DFT results

compound; symmetry; case; theory; remark; result; experiment
C38-type MnAlGe (100) surface; -; -; DFT (r2SCAN); -; surface energy 1.30 J/m2; -
Y2Fe2CP2; C2/m; -; DFT (r2SCAN); -; "mean Bader basin volume (Y) 14.5 Å³; mean Bader basin volume (Fe) 11.4 Å³; mean Bader basin volume (C) 13.4 Å³; mean Bader basin volume (P) 21.2 Å³"; -
BaU2O7; I41/amd; holes; HSE06 + SOC; The holes are so heavy that they may hop rather than move in bands, which the calculation assumes; "highest power factor over relaxation time (300 K) 9.8 ×10¹⁰ W/(m K² s); highest power factor over relaxation time (600 K) 9.9 ×10¹⁰ W/(m K² s); highest power factor over relaxation time (900 K) 9.2 ×10¹⁰ W/(m K² s)"; -
rhombohedral Ca3SiO5; R3m; -; DFT (r2SCAN); -; "hole mass (in the ab plane) 13 m_e; hole mass (along c) 1.5 m_e"; -
BiCrSnO6; P42nm, No. 102; at T = 600 K; r2SCAN+U; -; "cubic forces at classical thermal displacements percent of harmonic 20; four phonon percent of heat carrying phonons scattering 8; tunnelling percent of conductivity 5"; -
In7AlP8; F-43m; at 300 K; r2SCAN+rVV10; -; "frequency below which heat is carried (50%) 46 cm-1; frequency below which heat is carried (90%) 78 cm-1"; -
RbTmS2; R-3m, No. 166; -; r2SCAN and r2SCAN+rVV10; -; highest polar longitudinal frequency 301 cm-1; -
wurtzite AlAs; -; under uniaxial strain of -1.2% in the [0001] direction; DFT (r2SCAN); -; calculated smallest direct gap 2.201 eV; unstrained AlAs (F-43m): smallest direct gap = 2.9 eV (300 K)
BiCmBr6; C2, No. 5; -; r2SCAN+rVV10; -; "sizes of spin moments (with spin-orbit coupling, Cm) 6.58 μB; net spin moment (with spin-orbit coupling) 6.84 μB per formula unit"; -
CsRuO4Cl; F-43m, No. 216; spin-paired calculation; DFT (r2SCAN); -; formation energy -1.14 eV/atom; -
Sc2Te3; P21/m, No. 11; -; r2SCAN + SOC; -; "valence split off energy 0.88 eV; valence spin splitting 0.00 meV; valence spin splitting coefficient α 0.00 eV Å; conduction spin splitting 0.00 meV; conduction spin splitting coefficient α 0.00 eV Å"; -
TiRe(110)/lanthanum hafnate (110) junction; -; -; r2SCAN+rVV10; this method failed a lab check: work of separation; work of separation 1.30 J/m²; -
Sc2Zr2CoNiZn2; I4mm, No. 107; -; HISS; -; "density of states within about 0.4 eV of the Fermi level 0.454 states/eV per atom; highest zone-centre vibration of the computed cell 263.4 cm⁻¹"; -
NbAuAl; P63/mmc, No. 194; -; DFT (r2SCAN); -; "nearest neighbours (Au–Al) 2.56 Å; nearest neighbours (Nb–Nb) 2.94 Å"; -
Ti6CSb2; P-62m, No. 189; Si_C defect, 1 out of 6; hybrid DFT (HSE06); -; substitution energy -1.39 eV; -
Nb3Fe20B6; Fm-3m, No. 225; -; DFT (r2SCAN); -; "shear modulus 92 GPa; Young's modulus 241 GPa"; -